Simulation summary

Within PBEsol+DMFT, Ca2Ni2Ga (C2/m, no. 12) is found to have a coefficient of the T-linear term in the electronic heat capacity of 6.090 mJ/(mol K²).
Within PBEsol+DMFT, Ru8Ge (I4/mmm, no. 139) is found to have a coefficient of the T-linear term in the electronic heat capacity of 23.679 mJ/(mol K²).